Computed values

r2SCAN run on ZrV2O7 (Pa-3) finished: conventional cell volume = 708.8 Å³, number of formula units Z = 4, volume per atom = 17.72 Å³
TM run on Sc₂FeAl₄Ge₂ (No. 139) finished: unit cell volume (Z = 2) = 299.8 Å³
MACE-MPA-0 (machine-learned potential) run on Mg₂ZrS₃O (No. 8) finished: cell volume V = 299.8 Å³, number of atoms in the cell = 14, volume per atom = 21.42 Å³
r2SCAN run on MgNi2P (Pnma) finished: cell volume (16 atoms) = 200.8 Å³
PET-OMAD-S+D3(BJ) (machine-learned potential) run on Ir₈Te₉S₃ (No. 1) finished: unit cell volume (20 atoms) = 403.2 Å³, volume per atom = 20.16 Å³
r2SCAN+rVV10 run on BaPtGe3 (I4mm) finished: unit cell volume = 213.7 Å³, number of formula units Z = 2, volume per atom = 21.37 Å³
r2SCAN run on YZr₅O₁₂ (No. 1) finished: cell volume (Z = 1) = 212.2 Å³
OFR2 run on CoNiAs (No. 216) finished: cell volume V (Z = 4) = 153.7 Å³
PET-OMat-S (machine-learned potential) run on PbSn₄S₅ (No. 139) finished: volume of the unit cell (20 atoms) = 508.8 Å³
r2SCAN run on BaLa3Cu4O12 (Im-3) finished: volume of the conventional unit cell (Z = 2) = 462.0 Å³
PBEsol run on CdMn₃Te₄ (No. 164) (remark: not the ground state) finished: unit cell volume (Z = 1) = 182.0 Å³, volume per atom = 22.75 Å³
LAK run on sulvanite (Cu₃VS₄) finished: cell volume V = 165.0 Å³, number of formula units Z = 1
HISS run on Tl₂MnSiSe₄ (No. 121) finished: unit-cell volume (Z = 2) = 429.0 Å³
r2SCAN run on NiBe₄Al (No. 160) finished: unit-cell volume (hexagonal axes, 18 atoms) = 171.0 Å³, volume per atom = 9.500 Å³
SevenNet-l3i5 (machine-learned potential) run on Rb2KOCl (Cmcm) finished: unit cell volume (Z = 4) = 614.5 Å³
r2SCAN run on Ba₃Mo₂As₄ (No. 8) finished: unit cell volume = 1528 Å³, number of formula units Z = 6